First-principles data

crystal & space group & method & V/N [Å3/atom] \\
\hline
Rb2MgSiO4 & I-42m & MACE-MPA-0 (machine-learned potential) & 17 \\